Calculated properties

| crystal | space group | functional | reflectance (450 nm) [%] | reflectance (550 nm) [%] | reflectance (633 nm) [%] | reflectance (650 nm) [%] |
|---|---|---|---|---|---|---|
| Cu4Sr3Sb4 | Immm, No. 71 | r2SCAN | 49 | 47 | 45 | 44 |
| HfLuH4 | P4/mmm, No. 123 | r2SCAN | 40 | 39 | 41 | 42 |